Calculated properties

vdW-DF3-opt1 predicts that tetragonal Hf2Ge in I4/mcm has a volume of the unit cell (Z = 4) of 224.8 Å³.

HSE06 hybrid DFT gives orthorhombic Ta5Cu in Cmmm a volume of the unit cell of 206.3 Å³ and a number of formula units Z of 2.

r²SCAN+rVV10 predicts that AgAsSe3 in P212121 has a volume of the unit cell of 523.6 Å³ and a number of formula units Z of 4.

r2SCAN meta-GGA gives monoclinic InGa3P2As2 in Cm a volume of the unit cell of 364.5 Å³ and a number of formula units Z of 2.

r2SCAN meta-GGA predicts that tetragonal AgCuAl2Se4 in I-42m has a volume of the unit cell (Z = 2) of 368.5 Å³.

r2SCAN meta-GGA predicts that trigonal HfZr2Mn8Al in P3m1 has a volume of the unit cell (Z = 1) of 187.6 Å³ and a volume per atom of 15.63 Å³.

HSE06 hybrid DFT gives Sr2Zn2In3Ga3 in C2 a volume of the unit cell (20 atoms) of 475.3 Å³.

DFT (PBEsol) gives rhombohedral GaAl2B2N5 in R3m a volume of the unit cell (hexagonal axes) of 263.8 Å³ and a number of atoms in the cell of 30.

MACE-MPA-0 (machine-learned potential) gives orthorhombic samarium(III) sulfide in Pnma a volume of the unit cell of 461.1 Å³ and a number of formula units Z of 4.

DFT (PBE) predicts that orthorhombic TaAsO5 in Pnma has a volume of the unit cell (Z = 4) of 456.7 Å³.

r2SCAN meta-GGA predicts that orthorhombic Ce2Cu2Hg in Cmmm has a volume of the unit cell of 229.3 Å³ and a number of atoms in the cell of 10.

r²SCAN+U gives TiVO3 in R3c a volume of the unit cell (hexagonal axes) of 312.0 Å³ and a number of formula units Z of 6.

DFT (PBEsol) gives hexagonal SiNiGe in P63/mmc a volume of the unit cell (6 atoms) of 82.48 Å³ and a volume per atom of 13.75 Å³.

r2SCAN meta-GGA predicts that cubic V6ReGa in Pm-3 has a volume of the unit cell of 108.2 Å³ and a number of atoms in the cell of 8.

r2SCAN meta-GGA predicts that monoclinic Ca12Au5N2 in C2/m has a volume of the unit cell (38 atoms) of 1060 Å³.

PET-OMat-S+D3(BJ) (machine-learned potential) predicts that wurtzite aluminum nitride in P63mc has a volume of the unit cell (4 atoms) of 41.61 Å³ and a volume per atom of 10.40 Å³.

DFT (PBE) predicts that tetragonal KBa4Sb3O in I4/mcm has a volume of the unit cell (Z = 4) of 1335 Å³.

PET-OMat-S (machine-learned potential) gives trigonal CoCuIn3 in P3m1 a volume of the unit cell of 93.41 Å³ and a number of atoms in the cell of 5.

r2SCAN meta-GGA predicts that CaBi2 in Cmcm has a volume of the unit cell of 374.8 Å³ and a number of atoms in the cell of 12.

r²SCAN+rVV10 predicts that K2LaCo4Ge4 in I4/mmm has a volume of the unit cell (Z = 2) of 438.2 Å³.

r²SCAN+rVV10 predicts that AlSbO4 in Cmmm has a volume of the unit cell (12 atoms) of 121.6 Å³.

EAM (force field) gives cubic FePtPd2 in Fm-3m a volume of the unit cell (Z = 4) of 219.1 Å³ and a volume per atom of 13.69 Å³.

r2SCAN meta-GGA gives trigonal BaHgPb in P3m1 a volume of the unit cell (Z = 1) of 108.6 Å³.

DFT (PBEsol) predicts that fluorite-type PtSn2 has a volume of the unit cell of 269.3 Å³, a number of formula units Z of 4 and a volume per atom of 22.44 Å³.